Computed values

SrLaCuTe2S (Cmcm) by r2SCAN + spin-orbit coupling (remark: The undoped crystal's own electrons and holes change the coefficient by 10 μV/K or more up to 10¹⁸ per cm³ at 900 K, and the second set's often at heavier doping and lower temperature too. Those values hang on the gap, and on giving electrons and holes the same relaxation time. r2SCAN usually makes a gap too narrow. HSE06 gives these bands a gap of 1.07 eV) -> Seebeck coefficient S of the undoped material at 600 K -129 μV/K, Seebeck coefficient S of the undoped material at 900 K -131 μV/K
Sr3Ga2P4 (C2/c) by r2SCAN + spin-orbit coupling -> undoped Seebeck coefficient along the best-conducting direction at 900 K 512 μV/K, Seebeck coeff. (intrinsic, 2nd most conductive direction, 900 K) -85 μV/K, Seebeck coefficient S of the undoped material at 900 K along the principal axis of lowest conductivity 21 μV/K
AsTeSe3 (P21/m) by HSE06 + spin-orbit coupling -> Seebeck coefficient S of the undoped material at 300 K 2 μV/K, Seebeck coefficient S of the undoped material at 600 K 4 μV/K, Seebeck coefficient S of the undoped material at 900 K 5 μV/K
Ba2SrBi2 (Cmc21) by r2SCAN + spin-orbit coupling (remark: The undoped crystal's own electrons and holes change the coefficient by 10 μV/K or more up to 10¹⁹ per cm³ at 900 K, and the second set's often at heavier doping and lower temperature too. Those values hang on the gap, and on giving electrons and holes the same relaxation time. r2SCAN usually makes a gap too narrow. HSE06 gives these bands a gap of 0.88 eV) -> Seebeck coefficient S of the undoped material at 600 K -292 μV/K, Seebeck coefficient S of the undoped material at 900 K -272 μV/K
ScInS2 (R-3m) by r2SCAN + spin-orbit coupling (remark: The undoped crystal's own electrons and holes change the coefficient by 10 μV/K or more up to 10¹⁸ per cm³ at 600 K and up to 10¹⁹ at 900 K, and the second set's often at heavier doping and lower temperature too. Those values hang on the gap, and on giving electrons and holes the same relaxation time. r2SCAN usually makes a gap too narrow. HSE06 gives these bands a gap of 0.82 eV) -> Seebeck coefficient S of the undoped material at 300 K 476 μV/K, Seebeck coefficient S of the undoped material at 600 K 222 μV/K, Seebeck coefficient S of the undoped material at 900 K 143 μV/K
BaMg2Bi2 (P-3m1) by HSE06 + spin-orbit coupling -> a-axis Seebeck coefficient α_a (undoped, T = 300 K) -159 μV/K, a-axis Seebeck coefficient α_a (undoped, T = 600 K) -130 μV/K, a-axis Seebeck coefficient α_a (undoped, T = 900 K) -116 μV/K, thermoelectric power of the undoped crystal parallel to the c axis at 900 K 246 μV/K
LiSr2Ge3 (Fmmm) by r2SCAN + spin-orbit coupling (remark: The undoped crystal's own electrons and holes change the coefficient by 10 μV/K or more up to 10²⁰ per cm³ at 300 K, up to 10²¹ at 600 K and up to 10²¹ at 900 K, and the second set's often at heavier doping and lower temperature too. Those values, of which some even have their sign reversed, hang on the overlap, and on giving electrons and holes the same relaxation time. r2SCAN can close a real gap. HSE06 gives these bands no gap) -> Seebeck coefficient S of the undoped material at 300 K -7 μV/K, Seebeck coefficient S of the undoped material at 600 K -19 μV/K, Seebeck coefficient S of the undoped material at 900 K -28 μV/K
chalcopyrite CdGeAs2 by HSE06 + spin-orbit coupling -> a-axis Seebeck coefficient α_a (undoped, T = 300 K) -687 μV/K, a-axis Seebeck coefficient α_a (undoped, T = 600 K) -337 μV/K, a-axis Seebeck coefficient α_a (undoped, T = 900 K) -220 μV/K, thermoelectric power of the undoped crystal parallel to the c axis at 300 K -416 μV/K, thermoelectric power of the undoped crystal parallel to the c axis at 600 K -308 μV/K, thermoelectric power of the undoped crystal parallel to the c axis at 900 K -220 μV/K
Ag3AsS4 (Pmn21) by HSE06 + spin-orbit coupling -> Seebeck coefficient S of the undoped material at 900 K -618 μV/K
BaZn2Sb2 (Pnma) by r2SCAN + spin-orbit coupling (remark: The undoped crystal's own electrons and holes change the coefficient by 10 μV/K or more up to 10¹⁹ per cm³ at 300 K, up to 10²⁰ at 600 K and up to 10²⁰ at 900 K, and the second set's often at heavier doping and lower temperature too. Those values, of which some even have their sign reversed, hang on the overlap, and on giving electrons and holes the same relaxation time. r2SCAN can close a real gap. HSE06 gives these bands a gap of 0.05 eV) -> thermoelectric power of the undoped crystal parallel to the c axis at 300 K 12 μV/K, thermoelectric power of the undoped crystal parallel to the c axis at 600 K 25 μV/K, thermoelectric power of the undoped crystal parallel to the c axis at 900 K 38 μV/K
Ba3SrSi2 (Pmc21) by r2SCAN + spin-orbit coupling (remark: The undoped crystal's own electrons and holes change the coefficient by 10 μV/K or more up to 10¹⁹ per cm³ at 600 K and up to 10²⁰ at 900 K, and the second set's often at heavier doping and lower temperature too. Those values, of which some even have their sign reversed, hang on the gap, and on giving electrons and holes the same relaxation time. r2SCAN usually makes a gap too narrow. HSE06 gives these bands a gap of 0.60 eV) -> a-axis Seebeck coefficient α_a (undoped, T = 300 K) 103 μV/K, a-axis Seebeck coefficient α_a (undoped, T = 600 K) 11 μV/K, a-axis Seebeck coefficient α_a (undoped, T = 900 K) -20 μV/K, S_b (undoped, 600 K) -145 μV/K
covellite CuS (P63/mmc) by HSE06 + spin-orbit coupling -> a-axis Seebeck coefficient α_a (undoped, T = 300 K) 4 μV/K, a-axis Seebeck coefficient α_a (undoped, T = 600 K) 9 μV/K, a-axis Seebeck coefficient α_a (undoped, T = 900 K) 15 μV/K, thermoelectric power of the undoped crystal parallel to the c axis at 300 K 4 μV/K, thermoelectric power of the undoped crystal parallel to the c axis at 900 K 17 μV/K
BiInS3 (Pnma) by r2SCAN + spin-orbit coupling -> a-axis Seebeck coefficient α_a (undoped, T = 900 K) -407 μV/K, S_b (undoped, 900 K) -562 μV/K, thermoelectric power of the undoped crystal parallel to the c axis at 900 K -255 μV/K
ZnSe by r2SCAN + spin-orbit coupling -> Seebeck coefficient S of the undoped material at 900 K -672 μV/K
CuBe2 (Fd-3m) by r2SCAN + spin-orbit coupling (remark: The undoped crystal's own electrons and holes change the coefficient by 10 μV/K or more up to 10²¹ per cm³ at 300 K, up to 10²¹ at 600 K and up to 10²¹ at 900 K, and the second set's often at heavier doping and lower temperature too. Those values, of which some even have their sign reversed, hang on the overlap, and on giving electrons and holes the same relaxation time. r2SCAN can close a real gap) -> Seebeck coefficient S of the undoped material at 300 K 0 μV/K, Seebeck coefficient S of the undoped material at 600 K -1 μV/K, Seebeck coefficient S of the undoped material at 900 K -1 μV/K
PbTiO4 (I41md) by r2SCAN + spin-orbit coupling -> Seebeck coefficient S of the undoped material at 900 K -598 μV/K
gamma′-GaSe by HSE06 + spin-orbit coupling -> Seebeck coefficient S of the undoped material at 900 K -325 μV/K
Bi3InSe6 (R3m) by HSE06 + spin-orbit coupling -> Seebeck coefficient S of the undoped material at 300 K -158 μV/K, Seebeck coefficient S of the undoped material at 600 K -133 μV/K, Seebeck coefficient S of the undoped material at 900 K -122 μV/K
SnSe2 (Fd-3m) by HSE06 + spin-orbit coupling -> Seebeck coefficient S of the undoped material at 600 K -298 μV/K, Seebeck coefficient S of the undoped material at 900 K -243 μV/K